Computed values

Formula & Space group & System & Theory & Result \\
\hline
Mn$_{2}$PtS$_{6}$ & C2/m & at 300 K & r2SCAN+rVV10 & lattice thermal conductivity κ$_{L}$ 35 W/(m·K); lattice thermal conductivity without isotope scattering 35 W/(m·K); lattice thermal conductivity at a grain size of 100 nm 16 W/(m·K); lattice heat diffusivity 18 mm²/s; C$_{V}$ 1.91 MJ/(m³ K); anharmonic phonon line width in % of frequency (heat-capacity-weighted average) 0.29 \\
NiFeTa4O12 & Cmmm & at 300 K & r2SCAN+U & lattice thermal conductivity along the a axis 6.2 W/(m·K); lattice thermal conductivity along the b axis 6.5 W/(m·K); κ$_{ph}$ ∥ c 5.7 W/(m·K) \\